Simulation summary

HfNbTi2C4 (space group Cmmm) | r²SCAN | volume of the conventional unit cell: 176.8 Å³ | number of atoms in the cell: 16